DFT results

| formula | symmetry | method | result |
|---|---|---|---|
| BePbHgSe3 | Cm | MACE-MPA-0 (machine-learned potential) | cell volume V 335.4 Å³; number of formula units Z 2; volume per atom 27.95 Å³ |
| indium(III) antimonide | - | DFT (PBEsol) | cell volume V (Z = 4) 277.0 Å³ |